Computed values

Compound & Space group & Functional & E_f [eV/atom] \\
\hline
CuInSn & No. 42 & PET-OMAD-S (machine-learned potential) & -0.03 \\